Computed values

## Ni12In2AlGa in I4/mmm, (001) plane strained biaxially by -1.6%
PBEsol+DMFT results
linear specific heat coefficient γ: 91.02 mJ/(mol K²)

## Fe2Ru9Cu in P4/mmm, (001) plane strained biaxially by -1.5%
PBEsol+DMFT results
linear specific heat coefficient γ: 44.09 mJ/(mol K²)

## RuCoCu4Au3 in Imm2
PBEsol+DMFT results
linear specific heat coefficient γ: 144.27 mJ/(mol K²)

## TiTe3 in P4/mmm, +1% biaxial strain in the (110) plane
PBEsol+DMFT results
linear specific heat coefficient γ: 82.08 mJ/(mol K²)

## LiMoOsAl in F-43m, (110) surface, 8.5 Å thick film
PBEsol+DMFT results
linear specific heat coefficient γ: 6.688 mJ/(mol K²)

## titanium monocarbide (TiC) in P-6m2
PBEsol+DMFT results
linear specific heat coefficient γ: 0.658 mJ/(mol K²)
expt.: TiC (B1 (NaCl type), Fm-3m): Sommerfeld coefficient = 0.51 mJ/(mol K²)

## LuCuNO in P4/mmm
PBEsol+DMFT results
linear specific heat coefficient γ: 4.052 mJ/(mol K²)

## TiNb2CN2 in I4/mmm
PBEsol+DMFT results
linear specific heat coefficient γ: 5.412 mJ/(mol K²)

## VW3 in Immm
PBEsol+DMFT results
linear specific heat coefficient γ: 4.096 mJ/(mol K²)

## MoNi5 in P4/mmm
PBEsol+DMFT results
linear specific heat coefficient γ: 71.52 mJ/(mol K²)

## Fe5Sn2Si in Cmmm
PBEsol+DMFT results
remark: not the ground state
linear specific heat coefficient γ: 64.120 mJ/(mol K²)

## YNi3Si2 in P6/mmm
PBEsol+DMFT results
linear specific heat coefficient γ: 11.250 mJ/(mol K²)

## Co2PtPd in P4/nmm
PBEsol+DMFT results
linear specific heat coefficient γ: 89.16 mJ/(mol K²)

## Co4PtNi8 in C2/m
PBEsol+DMFT results
linear specific heat coefficient γ: 300.8 mJ/(mol K²)

## Ti3IrCo2 in P-3m1, (10-10) surface, 7.3 Å thick film
PBEsol+DMFT results
linear specific heat coefficient γ: 14.154 mJ/(mol K²)

## V3S3Se2Te in P3m1
PBEsol+DMFT results
linear specific heat coefficient γ: 44.604 mJ/(mol K²)

## RhCo3Ag2 in Amm2
PBEsol+DMFT results
linear specific heat coefficient γ: 239.52 mJ/(mol K²)

## La2RuFeSi4 in Amm2, (010) surface, 4.2 Å thick film
PBEsol+DMFT results
linear specific heat coefficient γ: 23.400 mJ/(mol K²)

## Ti2C in P-3m1
PBEsol+DMFT results
linear specific heat coefficient γ: 4.845 mJ/(mol K²)

## 1T-palladium diselenide (PdSe2)
PBEsol+DMFT results
linear specific heat coefficient γ: 2.976 mJ/(mol K²)

## Fe2CoNiB4 in Amm2, (010) plane strained biaxially by +1%
PBEsol+DMFT results
linear specific heat coefficient γ: 25.256 mJ/(mol K²)

## CoFe2Si in Fm-3m
PBEsol+DMFT results
linear specific heat coefficient γ: 84.52 mJ/(mol K²)

## HfNb2Si2C5 in R3m
PBEsol+DMFT results
linear specific heat coefficient γ: 10.92 mJ/(mol K²)

## Co2Al3 in P-3m1, (11-20) plane strained biaxially by +1%
PBEsol+DMFT results
linear specific heat coefficient γ: 13.725 mJ/(mol K²)

## Cr5Ge3C in P6_3/mcm, -2.4% [0001] uniaxial strain
PBEsol+DMFT results
linear specific heat coefficient γ: 43.353 mJ/(mol K²)

## HfVSb in I4/mmm, (110) plane strained biaxially by +1%
PBEsol+DMFT results
remark: doubtful: differences from other cells or methods may come from unequal k-meshes, smearings or other settings
linear specific heat coefficient γ: 4.218 mJ/(mol K²)

## CoNi3In2 in Cm
PBEsol+DMFT results
linear specific heat coefficient γ: 41.472 mJ/(mol K²)

## ZrTiNbGa in Cmm2
PBEsol+DMFT results
linear specific heat coefficient γ: 11.392 mJ/(mol K²)

## L12 TaCo3 in Pm-3m, (001) plane strained biaxially by -0.75%
PBEsol+DMFT results
linear specific heat coefficient γ: 11.236 mJ/(mol K²)

## ordered Ta0.5Nb0.5W in Fm-3m, (110) surface, 4.5 Å thick film
PBEsol+DMFT results
linear specific heat coefficient γ: 6.750 mJ/(mol K²)

## CoNiTe4 in C2/m, (010) surface, 3.8 Å thick film
PBEsol+DMFT results
linear specific heat coefficient γ: 16.242 mJ/(mol K²)

## Sr3RuS6 in R-3c
PBEsol+DMFT results
linear specific heat coefficient γ: 9.17 mJ/(mol K²)